First-principles data

formula & symmetry & functional & Drude plasma frequency [eV] \\
\hline
trigonal CaHfZrN$_3$ & P3m1 & r²SCAN, from the optical spectrum & 4.39 \\
hexagonal YRh$_2$Si & P6$_3$/mmc & r²SCAN, from the optical spectrum & 3.23 \\
tetragonal Ta$_2$NiB$_2$ & P4/mbm & r²SCAN, from the optical spectrum & 3.73 \\
cubic Cu$_{10}$Si$_3$ & P$\bar{4}$3m & r²SCAN, from the optical spectrum & 3.36 \\